First-principles data

Q: What does r2SCAN give for HfPN3 (C2/c)?
A: The V$_{zz}$ at the P nucleus is -4.93 ×10²¹ V/m² and the η$_Q$(P) is 0.48.

Q: What does r2SCAN give for La5AgSi2 (I4/mcm)?
A: The V$_{zz}$ at the Si nucleus is 2.32 ×10²¹ V/m² and the η$_Q$(Si) is 0.46.

Q: What does r²SCAN+rVV10 give for SnCl2F2 (P-1)?
A: The V$_{zz}$ at the Sn nucleus is 12.3 ×10²¹ V/m² and the η$_Q$(Sn) is 0.96.

Q: What does r2SCAN give for KZnP$_3$O$_9$ (R3)?
A: The V$_{zz}$ at the K nucleus is -2.67 ×10²¹ V/m², the η$_Q$(K) is 0.00, the absolute value of eQV_zz/h at the potassium nucleus is 3.90 MHz, the highest ν$_{NQR}$(K) is 1.95 MHz, the V$_{zz}$ at the Zn nucleus is 0.41 ×10²¹ V/m² and the η$_Q$(Zn) is 0.00.